First-principles data

Calculations on NpZn3P3 (space group P63/mmc) with r²SCAN yield a real part of the relative permittivity at 633 nm of 12 and an absorptive part ε2 of the complex permittivity for 633 nm light of 4.2.

Calculations on CaMgNi (space group P-62m) with r²SCAN yield a real part of the relative permittivity at 633 nm of -11 and an absorptive part ε2 of the complex permittivity for 633 nm light of 18.

With r2SCAN+rVV10, we obtain for CaLa4Sb5 (space group Immm) a real part of the relative permittivity at 633 nm of 5.9 and an absorptive part ε2 of the complex permittivity for 633 nm light of 7.3.